trirutile zinc tantalate, O vacancy (V_O), defect at 4f (0.31, 0.31, 0), synthesis conditions under which it forms most readily | r²SCAN with HSE06 band edges (remark: further charges may be stable) | formation energy with Fermi level in mid gap: 0.08 eV
calcite-type indium(III) borate, F-for-O substitution (F_O), defect formation energy minimized over growth conditions | r²SCAN with HSE06 band edges (remark: further charges may be stable) | formation energy with Fermi level in mid gap: -0.12 eV
CdAlSbTe (No. 160), F-for-Te substitution (F_Te), defect formation energy minimized over growth conditions | r²SCAN+rVV10 with HSE06 band edges | formation energy with Fermi level in mid gap: 1.71 eV
Mg2SnGeP4 (I-4), Sb on Ge's site, in the growth that favours it most | r²SCAN with HSE06 band edges | formation energy with Fermi level in mid gap: 1.09 eV
Rb2AgAs3Se6 (No. 14), Ba-for-Rb substitution (Ba_Rb), Wyckoff 4e, fractional coordinates (0.28, 0.63, 0.61), defect formation energy minimized over allowed chemical potentials | r²SCAN+rVV10 with HSE06 band edges (remark: further charges may be stable) | formation energy with Fermi level in mid gap: 0.69 eV
Ag2CdSiS4 (Pmn21), Ag vacancy, in the growth that favours it most | r²SCAN with HSE06 band edges (remark: further charges may be stable) | formation energy with Fermi level in mid gap: -0.01 eV
rhombohedral tetraboron carbide, interstitial H (H_i), defect formation energy minimized over growth conditions | r²SCAN with HSE06 band edges | formation energy with Fermi level in mid gap: 1.58 eV
CaAl4S7 (No. 31), S vacancy (V_S), Wyckoff position 4b at (0.12, 0.31, 0.31), most favourable chemical potential limit for the defect | r²SCAN with HSE06 band edges (remark: further charges may be stable) | formation energy with Fermi level in mid gap: 1.16 eV
β-LiAsSe2, Sn-for-As substitution (Sn_As), defect formation energy minimized over growth conditions | r²SCAN with HSE06 band edges | formation energy with Fermi level in mid gap: 0.78 eV
Na2HfSi2O7 (P-1), Dy on Na's site, site 2i at 0.26 0.15 0.51, in the growth that favours it most | r²SCAN with HSE06 band edges | formation energy with Fermi level in mid gap: -0.91 eV
Al2Te5 (No. 12), F-for-Te substitution (F_Te), Wyckoff 4i, x = 0.41, y = 0, z = 0.12, growth conditions giving the defect its lowest formation energy | r²SCAN+rVV10 with HSE06 band edges (remark: further charges may be stable) | formation energy with Fermi level in mid gap: 1.41 eV
Ga2TeSe4 (No. 87), Br-for-Se substitution (Br_Se), defect formation energy minimized over growth conditions | r²SCAN+rVV10 with HSE06 band edges | formation energy with Fermi level in mid gap: 1.33 eV
ilmenite-type lithium metaniobate (No. 148), N-for-O substitution (N_O), defect formation energy minimized over growth conditions | r²SCAN with HSE06 band edges (remark: further charges may be stable) | formation energy with Fermi level in mid gap: 2.37 eV
weberite calcium pyroantimonate, Ca vacancy (V_Ca), growth environment most conducive to this defect, lattice site 4c (0.25, 0.25, 0.25) | r²SCAN with HSE06 band edges | formation energy with Fermi level in mid gap: 2.94 eV